## Fm3̄m CaF₂(110)/R3̄m Bi₂Te₂S(0001) junction, lattice match 2
r2SCAN+rVV10 with HSE06 band edges results
valence band step from Bi₂Te₂S to CaF₂: -3.35 eV
conduction band step from Bi₂Te₂S to CaF₂: 5.91 eV